| Compound | Symmetry | Method | Result |
|---|---|---|---|
| CaPt2GaSi | P4/nmm | PBEsol | cell volume (10 atoms) 176.7 Å³ |
| LuYIn2 | Fm-3m | PBE | unit cell volume (Z = 4) 416.1 Å³ |
| Ta<sub>2</sub>NbN<sub>3</sub> | Ima2 | r2SCAN | volume of the conventional unit cell 273.8 Å³; number of formula units Z 4 |
| strontium hydride chloride | P4/nmm | HSE06 | cell volume V (6 atoms) 118.1 Å³ |